Computed values

Sr2CaPt4Sb3 (P-4m2)
functional: r²SCAN
ΔE_hull: 88 meV atom⁻¹
atomization energy per atom: 4.54 eV per atom
DOS at the Fermi level: 0.45 per eV per atom
bare Sommerfeld coefficient: 10.5 mJ/(mol K²)
density ρ: 9.50 g cm⁻³
formation enthalpy with spin-orbit coupling: -0.897 eV per atom

Sr2AgGa2 (C2/m)
functional: r²SCAN
ΔE_hull: 57 meV atom⁻¹
atomization energy per atom: 2.85 eV per atom
DOS at the Fermi level: 0.45 per eV per atom
bare Sommerfeld coefficient: 5.35 mJ/(mol K²)
density ρ: 5.11 g cm⁻³

YCuTe2 (P3m1)
functional: r2SCAN+rVV10
vibrational entropy at 50 K: 25.6 J/(mol K)
vibrational entropy at 100 K: 68.8 J/(mol K)
vibrational entropy at 200 K: 128.8 J/(mol K)
vibrational entropy at 298 K: 166.8 J/(mol K)
vibrational entropy at 600 K: 235.6 J/(mol K)
vibrational entropy at 1000 K: 286.0 J/(mol K)

Si7C (P-43m)
functional: r²SCAN
Cv (T = 50 K): 13.6 J/(mol K)
Cv (T = 100 K): 49.6 J/(mol K)
Cv (T = 200 K): 114.4 J/(mol K)
Cv (T = 298 K): 150.4 J/(mol K)
Cv (T = 600 K): 184.8 J/(mol K)
Cv (T = 1000 K): 194.4 J/(mol K)

MgSnTe2 (P3m1)
functional: r2SCAN+rVV10
Cv (T = 50 K): 50.4 J/(mol K)
Cv (T = 100 K): 76.4 J/(mol K)
Cv (T = 200 K): 92.0 J/(mol K)
Cv (T = 298 K): 96.0 J/(mol K)
Cv (T = 600 K): 98.8 J/(mol K)
Cv (T = 1000 K): 99.6 J/(mol K)

HoRu4B4 (I41/acd)
functional: r²SCAN
ΔE_hull: 0.0 meV atom⁻¹
DOS at the Fermi level: 0.77 per eV per atom
bare Sommerfeld coefficient: 16.29 mJ/(mol K²)
density ρ: 9.84 g cm⁻³

SrNi2In2 (C2/m), (110) surface, 11.4 Å film
functional: PBEsol+DMFT
Sommerfeld coefficient γ: 9.225 mJ/(mol K²)

Mn3Pd4Pt (Cmmm)
functional: r²SCAN
ΔE_hull: 27 meV atom⁻¹
atomization energy per atom: 4.48 eV per atom
DOS at the Fermi level: 0.39 per eV per atom
bare Sommerfeld coefficient: 7.28 mJ/(mol K²)
density ρ: 10.97 g cm⁻³
formation enthalpy with spin-orbit coupling: -0.496 eV per atom

BaNiZn11 (C2/m)
functional: r²SCAN
ΔE_hull: 106 meV atom⁻¹
atomization energy per atom: 1.88 eV per atom
DOS at the Fermi level: 0.44 per eV per atom
bare Sommerfeld coefficient: 13.7 mJ/(mol K²)
density ρ: 7.24 g cm⁻³

Zn2GeVAs4 (I-42m)
functional: PBEsol+DMFT
remark: not the ground state
Sommerfeld coefficient γ: 22.136 mJ/(mol K²)

VWC (P31m)
functional: PBEsol+DMFT
Sommerfeld coefficient γ: 4.803 mJ/(mol K²)

ThB12 (Fm-3m), element: Th
functional: r2SCAN, harmonic
upper edge divided by lower edge of the lowest-frequency gap in the r2SCAN phonon spectrum (set to 1 without a gap): 1.73
r2SCAN zero-point vibrational energy: 112.2 meV atom⁻¹
S_vib(298 K, r2SCAN): 112 J/(mol K)
centroid of the Th-projected phonon DOS calculated with r2SCAN: 143 cm^-1
mean force constant of Th (r2SCAN): 306 N/m
1D u_rms(Th) at 0 K (r2SCAN): 0.0232 angstrom

Ni3In2 (P-3m1)
functional: PBEsol+DMFT
Sommerfeld coefficient γ: 13.420 mJ/(mol K²)

NiSi2 (Fm-3m)
functional: GGA-PBEsol
orientation-averaged linear thermal expansion coefficient α_L(300 K): 9.892 10⁻⁶/K
Grüneisen γ(300 K): 1.682
heat capacity at 300 K under constant pressure: 65.88 J/(mol K)
entropy at 298.15 K: 64.89 J/(mol K)
measured: linear thermal expansion coefficient = 12.06 10⁻⁶/K, standard entropy = 65.3 J/(mol K) (298 K)

Ra2MgMoO6 (Fm-3m)
functional: r²SCAN
vibrational entropy at 50 K: 20 J/(mol K)
vibrational entropy at 100 K: 64 J/(mol K)
vibrational entropy at 200 K: 153 J/(mol K)
vibrational entropy at 298 K: 227 J/(mol K)
vibrational entropy at 600 K: 382 J/(mol K)
vibrational entropy at 1000 K: 504 J/(mol K)

Co2PtSnGe (Amm2), pressurized to 6 GPa
functional: PBEsol+DMFT
Sommerfeld coefficient γ: 48.485 mJ/(mol K²)

Li2(BF4)F (I41/amd)
functional: r²SCAN
Cv (T = 50 K): 26.4 J/(mol K)
Cv (T = 100 K): 64.0 J/(mol K)
Cv (T = 200 K): 116.0 J/(mol K)
Cv (T = 298 K): 144.0 J/(mol K)
Cv (T = 600 K): 179.2 J/(mol K)
Cv (T = 1000 K): 191.2 J/(mol K)

SrPdCuGa2 (I-4m2)
functional: r²SCAN
ΔE_hull: 46 meV atom⁻¹
atomization energy per atom: 3.61 eV per atom
DOS at the Fermi level: 0.39 per eV per atom
bare Sommerfeld coefficient: 4.65 mJ/(mol K²)
density ρ: 6.70 g cm⁻³

Y4Ni3Ga16 (P4/mmm)
functional: r²SCAN
ΔE_hull: 17 meV atom⁻¹
atomization energy per atom: 3.84 eV per atom
DOS at the Fermi level: 0.30 per eV per atom
bare Sommerfeld coefficient: 16.1 mJ/(mol K²)
density ρ: 6.88 g cm⁻³

Cs4Np3O10 (I4/mmm)
functional: r²SCAN
ΔE_hull: 65 meV atom⁻¹
atomization energy per atom: 5.41 eV per atom
DOS at the Fermi level: 0.14 per eV per atom
bare Sommerfeld coefficient: 5.6 mJ/(mol K²)
density ρ: 7.43 g cm⁻³
formation enthalpy with spin-orbit coupling: -2.844 eV per atom

Ti2CrCoPt2Al2 (Pmmm), +1.5% [100] uniaxial strain
functional: PBEsol+DMFT
Sommerfeld coefficient γ: 13.568 mJ/(mol K²)

YCo3B2 (P6/mmm)
functional: PBEsol+DMFT
Sommerfeld coefficient γ: 9.060 mJ/(mol K²)
measured: Sommerfeld coefficient = 13.92 mJ/(mol K²) (specific heat)

YP (Fm-3m)
functional: a learned potential, quasi-harmonic to first order, at constant pressure, without any electrons' part, on a structure that the potential relaxed and DFT didn't
MLIP-predicted specific heat at constant pressure at 300 K: 46.0 J/(mol K)

Hf3CN2 (I4/mmm)
functional: PET-OMAD-S (machine-learned potential)
frequency of the lowest Γ-point optical mode (negative values denote imaginary frequencies): 125.5 cm^-1
orientation-averaged linear thermal expansion coefficient α_L(300 K): 6.894 10⁻⁶/K
Grüneisen γ(300 K): 1.893
heat capacity at 300 K under constant pressure: 117.06 J/(mol K)
entropy at 298.15 K: 128.88 J/(mol K)